Simulation summary

At the r²SCAN level, Y6Co2Pt (Immm) shows a formation energy of -0.33 eV atom⁻¹.
At the r2SCAN+U level, VO2 (Pbca) shows a hole effective mass along the c axis of 1.1 mₑ, a hole effective mass along the a axis of 3.5 mₑ and a b-axis hole effective mass of 4.9 mₑ.
According to GW (G0W0@r2SCAN), Ba2HfO4 (Pbam) has a calculated band gap of 4.91 eV.
According to GFN1-xTB (tight binding), CoRuNi2Si4 (P4mm, #99) has a volume of 13.0 Å³/atom.
At the r²SCAN level, CaY2Ge4O12 (Cmme, #67) shows a conduction-band effective mass of 0.45 mₑ.
According to r²SCAN, Yb2Ru2O7 (Fd-3m) (at 600 K) has a size of cubic forces relative to harmonic forces in per cent for classical thermal motion of 21, a % of heat-carrying phonon scattering from 4ph processes of 11 and a Wigner coherence term as a percentage of total κL of 22.
According to r²SCAN, C11H8N2 (Cc) has a r2SCAN band gap without spin-orbit coupling of 2.77 eV.
At the r2SCAN+rVV10 level, C8H6Cl3NO (Pc, #7) shows a magnitude of the N quadrupole coupling constant of 3.70 MHz and a highest ν_NQR(N) of 3.15 MHz.